Calculated properties

amorphous HfSiO4 on Si3Ge
functional: r²SCAN
remark: a learned potential made the glass; this method failed its lab check
insulator density: 5.170 g/cm³
insulator's optical permittivity: 2.932

olivine LiMgPO₄
functional: r²SCAN
vibrational free energy (50 K): 90 meV/atom
vibrational free energy (100 K): 90 meV/atom
vibrational free energy (200 K): 84 meV/atom
vibrational free energy (298 K): 73 meV/atom
vibrational free energy (600 K): 6 meV/atom
vibrational free energy (1000 K): -135 meV/atom